DFT results

According to r²SCAN+rVV10, silver metaantimonate (AgSbO₃) (P3̄1c, #163) has a volume of the unit cell (20 atoms) of 272.6 Å³. According to PET-OMat-S (machine-learned potential), L12 LuPt₃ has a volume of the unit cell of 67.51 Å³ and a number of atoms in the cell of 4. At the OFR2 level, dichromium phosphide (Cr₂P) (Fm3̄m, #225) shows a volume of the unit cell (12 atoms) of 159.3 Å³. At the rev-vdW-DF2 level, As₃SbSe₂Te₄ (Cm, #8) (remark: doubtful: the cell's symmetry or starting geometry may have kept it from a lower structure) shows a volume of the unit cell (Z = 2) of 545.5 Å³ and a volume per atom of 27.27 Å³. At the r²SCAN level, Nd₂Be₂O₅ (C2/c, #15) shows a volume of the unit cell (Z = 4) of 395.3 Å³. At the r²SCAN level, Pd₂ZnSi₂ (C2/m, #12) shows a volume of the unit cell of 159.9 Å³ and a number of atoms in the cell of 10. At the r²SCAN level, Y₂CoRu₃P₄ (C222, #21) shows a volume of the unit cell of 301.2 Å³ and a number of atoms in the cell of 20. At the r²SCAN+D3(BJ) level, K₂ZrTeO₆ (Fm3̄m, #225) shows a volume of the unit cell of 515.3 Å³ and a number of formula units Z of 4. At the N12 level, KUF₆ (R3̄, #148) shows a volume of the unit cell (hexagonal axes) of 410.5 Å³, a number of atoms in the cell of 24 and a volume per atom of 17.10 Å³. At the HSE03 level, MnAl₂ (P4/mmm, #123) (remark: doubtful) shows a volume of the unit cell of 53.63 Å³ and a number of formula units Z of 1. According to r²SCAN, lithium beryllium silicate (Li₂BeSiO₄) (I4̄, #82) has a volume of the unit cell (Z = 2) of 140.2 Å³. According to r²SCAN, TaTiCN (P6̄m2, #187) has a volume of the unit cell of 85.82 Å³ and a number of atoms in the cell of 8. At the GGA-PBEsol level, Zr₂PbC MAX phase shows a volume of the unit cell (8 atoms) of 145.4 Å³. According to GGA-PBE, PtNiSi₂ (Pmn2₁, #31) has a volume of the unit cell of 111.1 Å³ and a number of formula units Z of 2. According to GGA-PBEsol, Os₄Rh₅ (I4/mmm, #139) has a volume of the unit cell of 246.5 Å³ and a number of atoms in the cell of 18. According to GFN1-xTB (tight binding), Bi2Se3 (R-3m) has a volume of the unit cell (hexagonal axes, 15 atoms) of 367.9 Å³.